Simulation summary

At the r²SCAN level, the Mg-Rh-In compound Mg4RhIn3 (space group P4/mmm, No. 123) shows an energy above hull of 39 meV/atom, a cohesive energy of 2.68 eV/atom, a states at Fermi level of 0.36 per eV per atom, an unenhanced Sommerfeld coefficient of 6.88 mJ/(mol K²) and a density of 5.52 g/cm³.
According to r²SCAN, RhPtP (space group Pcca) has an energy above hull of 72 meV/atom, a cohesive energy of 5.43 eV/atom, a states at Fermi level of 0.39 per eV per atom, an unenhanced Sommerfeld coefficient of 2.73 mJ/(mol K²), a density of 12.4 g/cm³ and a formation energy with spin-orbit coupling of -0.576 eV/atom.
According to r²SCAN, strontium silicide (Sr5Si7) (space group P-62m, No. 189) has an energy above hull of 19 meV/atom, a cohesive energy of 3.94 eV/atom, a states at Fermi level of 0.23 per eV per atom, an unenhanced Sommerfeld coefficient of 6.4 mJ/(mol K²) and a density of 3.45 g/cm³.
According to r²SCAN, Pu3O4Te (space group P4/mmm, No. 123) has an energy above hull of 0.0 meV/atom, a cohesive energy of 6.10 eV/atom, a states at Fermi level of 0.77 per eV per atom, an unenhanced Sommerfeld coefficient of 14.56 mJ/(mol K²), a density of 10.87 g/cm³ and a formation energy with spin-orbit coupling of -3.197 eV/atom.